PET-OMAD-S (machine-learned potential) predicts that SnGe2Si5 (P-42m) has a unit cell volume (8 atoms) of 177.7 Å³. Hartree-Fock gives HgMgSe3Zn (P3m1, #156) a unit cell volume of 168.3 Å³ and a number of formula units Z of 1. N12 predicts that NiV5 (Cmmm, #65) has a unit cell volume (Z = 2) of 150.0 Å³ and a volume per atom of 12.50 Å³. PBE predicts that 4H-CSi has a unit cell volume of 83.92 Å³ and a number of formula units Z of 4. r2SCAN predicts that Pd6NiBi (P4/mmm) (remark: doubtful) has a unit cell volume of 125.2 Å³ and a number of formula units Z of 1. r2SCAN gives Ba4F2O3 (C2/m, #12) a unit cell volume (18 atoms) of 421.9 Å³. LDA predicts that O3SeZn (Pbca, #61) has a unit cell volume (40 atoms) of 506.0 Å³. EAM (force field) predicts that Cu4Pt (Immm, #71) (remark: doubtful: it relaxed to a cell whose proportions differ from the given one's by over 8%) has a unit cell volume (Z = 2) of 118.7 Å³ and a volume per atom of 11.87 Å³. r2SCAN predicts that Hf5N6Y (C2/m, #12) has a unit cell volume (24 atoms) of 287.6 Å³. HSE06 gives OTi2Zr (Cmmm, #65) a unit cell volume of 117.1 Å³ and a number of atoms in the cell of 8. r2SCAN gives Ag5Ga3 (C2/m, #12) a unit cell volume (Z = 2) of 270.7 Å³ and a volume per atom of 16.92 Å³. HISS predicts that Ga5RhSc (P4/mmm, #123) has a unit cell volume (7 atoms) of 116.4 Å³. r2SCAN+rVV10 predicts that BiCsK2 (Fm-3m, #225) has a unit cell volume (16 atoms) of 655.7 Å³ and a volume per atom of 40.98 Å³. r2SCAN+rVV10 predicts that Sb2Se11W4 (P1, #1) has a unit cell volume (Z = 1) of 431.5 Å³. r2SCAN+rVV10 gives ClSV (P2_1/m, #11) a unit cell volume (Z = 2) of 119.5 Å³ and a volume per atom of 19.92 Å³. r2SCAN gives CuPt7 (Fm-3m, #225) a unit cell volume (Z = 4) of 475.7 Å³. MACE-MPA-0 (machine-learned potential) gives ordered Sn0.2Ge0.8S (Cm, #8) a unit cell volume (20 atoms) of 443.1 Å³. rVV10 predicts that LaHI2 (P63/mmc) has a unit cell volume (8 atoms) of 241.3 Å³. PET-OMAD-S (machine-learned potential) predicts that IrSc2 (I4/mcm, #140) has a unit cell volume (Z = 4) of 233.5 Å³ and a volume per atom of 19.46 Å³. HSE06+D3(BJ) predicts that S (P4_2/mnm, #136) has a unit cell volume (4 atoms) of 86.28 Å³. LDA predicts that CdHgMgSeTe2 (P1, #1) has a unit cell volume (Z = 1) of 187.1 Å³. r2SCAN gives CsKCl2 (Cmcm) a unit cell volume of 573.3 Å³, a number of atoms in the cell of 16 and a volume per atom of 35.83 Å³. revPBE+D3 gives Al2Mg3O12Si3 garnet a unit cell volume (160 atoms) of 1509 Å³. SevenNet-0 (machine-learned potential) gives ordered Sn0.125Si0.375Ge0.5 (P3m1, #156) a unit cell volume (8 atoms) of 188.5 Å³ and a volume per atom of 23.56 Å³.